{"formula": "C15 Ir2Sr", "case": "+1.5% biaxial strain in the (001) plane", "xc": "PBEsol", "density [g/cm^3]": 13.88, "mean nearest-neighbour (NN) spacing [Å]": 2.844, "minimum first-shell distance around Ir [Å]": 2.699, "largest Ir–ligand distance in the first coordination shell [Å]": 2.742, "εzz (z normal to the (001) plane) [%]": -1.643}
{"formula": "ScMg2", "sg": "I4/mmm", "xc": "r2SCAN", "density [g/cm^3]": 2.25, "formation energy ΔEcp relative to the most competing phases [meV atom⁻¹]": 6, "cohesive energy Ec [eV atom⁻¹]": 2.51, "density of states at the Fermi energy [per eV per atom]": 0.72}
{"formula": "Zr2Ge2N5", "sg": "P-3m1, #164", "xc": "r2SCAN", "density [g/cm^3]": 6.01, "formation energy ΔEcp relative to the most competing phases [meV atom⁻¹]": 107, "density of states at the Fermi energy [per eV per atom]": 0.12}
{"formula": "ZnPd(CN)4", "sg": "I-4m2", "xc": "r2SCAN", "density [g/cm^3]": 2.49, "formation energy ΔEcp relative to the most competing phases [meV atom⁻¹]": 333, "cohesive energy Ec [eV atom⁻¹]": 5.31}